trigonal CrSbPoO6 in P-31c | r2SCAN+U | quadrupole coupling size (Sb) 53.4 MHz | highest NQR line (Sb) 16.0 MHz | field gradient Vzz (Po) -12.5 ×10²¹ V/m² | field gradient's asymmetry (Po) 0.01 | field gradient Vzz (O) -9.38 ×10²¹ V/m² | field gradient's asymmetry (O) 0.71